Calculated properties

hybrid DFT (HSE06) gives Cl on O's site in wurtzite ZnO (P63mc) (remark: further charges may be stable) a transition level below conduction band (+1/0) of 0.03 eV.
hybrid DFT (HSE06) predicts that orthorhombic Ag5Pt (Cmmm) has a computed band gap of 0.00 eV.
hybrid DFT (HSE06) gives Mg incorporated on the Al sublattice in monoclinic InAl2P3 (Cc) (4a (0.0, 0.25, 0.5)) a transition level above valence band (0/-1) of 0.07 eV and a transition level below conduction band (0/-1) of 2.25 eV.
r2SCAN+SOC gives monoclinic PdBr2 (C2/c) a valence spin splitting of 0.00 meV, a valence spin splitting coefficient α of 0.00 eV Å, a conduction spin splitting of 0.00 meV and a conduction spin splitting coefficient α of 0.00 eV Å.
DFT (r2SCAN) gives monoclinic Cs2IrTe3O12 (C2/m) a mean on site force constant (Cs) of 37 N/m, a mean on site force constant (Ir) of 598 N/m, a mean on site force constant (Te) of 628 N/m and a mean on site force constant (O) of 218 N/m.
DFT (r2SCAN) predicts that orthorhombic ordered Rb0.25K0.75I (Cmmm) has a hole mass (harmonic mean over directions) of 1.135 m_e, a shear modulus (Hill average) of 6.31 GPa, a Young's modulus (Hill average) of 16.13 GPa, a Poisson's ratio (Hill average) of 0.277 and a longitudinal speed of sound in a polycrystal of 2.533 km/s.
DFT (r2SCAN) gives Ba2Sb2O7 (Imma) a rms displacement at 298 K (O, a) of 0.080 Å, a rms displacement at 298 K (O, b) of 0.087 Å and a rms displacement at 298 K (O, c) of 0.084 Å.
hybrid DFT (HSE06) gives CuHg2InSe4 (I-42m) a magnetic moment of 0.00 μB/atom.
DFT (r2SCAN) gives monoclinic Pd4Cu3Sb2 (C2/m) a unscreened plasma energy of free electrons of 5.39 eV, a least unscreened plasma energy over polarisations of 4.62 eV, a lowest plasmon of 15.20 eV, a plasmonic quality −ε1/ε2 at 633 nm of 0.33, a sunlight absorbed by an opaque piece of 36 % and a daylight through a 10 nm film of 32 %.
DFT (r2SCAN) gives tetragonal Ba2Rh4Sn3Bi (P-4m2) a mean Bader charge (Ba) of 1.28 e, a mean Bader charge (Rh) of -0.83 e, a mean Bader charge (Sn) of 0.24 e and a mean Bader charge (Bi) of 0.07 e.
DFT (r2SCAN) predicts that tetragonal NaBa2CuO4 (P4/mmm) has an electron effective mass of 1.10 m_e.
evGW0 predicts that rhombohedral ordered Sn0.875Ge1.125O3 (R3) has a computed band gap of 4.57 eV.
DFT (r2SCAN) predicts that Ti2PdZn3 (Fmmm) has an elastic constant (C44) of 77.6 GPa, an elastic constant (C55) of 22.8 GPa and an elastic constant (C66) of 31.1 GPa.
TM predicts that orthorhombic WRuIr2 (Amm2) (remark: doubtful: it includes the strain energy of another functional's geometry) has a formation energy of -0.32 eV/atom.
r2SCAN+rVV10 gives monoclinic Cs5H2F3 (C2/m) a volume of 29.2 Å³/atom.
DFT (r2SCAN) predicts that monoclinic ordered Mg0.5Zn2.5Rh2 (C2/m) has a states at the Fermi level per eV per atom of its element (Rh 4d) of 0.25 and a states at the Fermi level per eV per atom of its element (Zn 3d) of 0.009.
HSE06+SOC predicts that AgCuZnSnSe4 (I-4) has a undoped conductivity over relaxation time (a, 600 K) of 0.0025 ×10¹⁸ per Ω m s, a undoped conductivity over relaxation time (a, 900 K) of 0.053 ×10¹⁸ per Ω m s, a undoped conductivity over relaxation time (c, 600 K) of 0.0024 ×10¹⁸ per Ω m s and a undoped conductivity over relaxation time (c, 900 K) of 0.050 ×10¹⁸ per Ω m s.
r2SCAN+rVV10 gives monoclinic Fr5H3Br2 (C2/m) a distance to the next valence band of 0.18 eV.
DFT (r2SCAN) predicts that trigonal Y3N2S (P-3m1) has a plasma frequency of 3.90 eV, a rms Fermi velocity of 7.36 ×10⁵ m/s, a resistivity times mean free path of 24.0 ×10⁻¹⁶ Ω m², a lowest plasma frequency of 2.06 eV, a highest plasma frequency of 4.54 eV and a resistivity times mean free path along best axis of 17.8 ×10⁻¹⁶ Ω m².
hybrid DFT (HSE06) predicts that monoclinic Ag2PS3 (P21/c) has a computed least direct gap of 2.87 eV.
DFT (r2SCAN) gives TiPt6Sn (P4/mmm) a logarithmic mean energy of the phonons that couple in r2SCAN of 10.2 meV and a product of λ and the phonons' mean square energy in r2SCAN of 31 meV².
DFT (r2SCAN) predicts that B20 CoSi (600 K) has a lattice thermal conductivity of 7.3 W/(m K), an isotopically pure lattice thermal conductivity of 7.3 W/(m K), a lattice thermal conductivity in 100 nm grains of 5.9 W/(m K), a lattice thermal diffusivity of 1.9 mm²/s, an isochoric heat capacity of 3.77 MJ/(m³ K) and a heat capacity weighted anharmonic linewidth percent of frequency of 1.6.
HSE06+SOC predicts that electrons in Na3Ir(NO2)6 (R-3m) (remark: The electrons are so heavy that they may hop rather than move in bands, which the calculation assumes) has a Seebeck coefficient at 600 K (doping 1e+18 per cm³) of -805 μV/K, a Seebeck coefficient at 600 K (doping 1e+19 per cm³) of -607 μV/K, a Seebeck coefficient at 600 K (doping 1e+20 per cm³) of -408 μV/K and a Seebeck coefficient at 600 K (doping 1e+21 per cm³) of -205 μV/K.
r2SCAN+rVV10 predicts that wurtz-stannite AgCd2GaSe4 (Pmn21) has a bulk modulus of 56 GPa.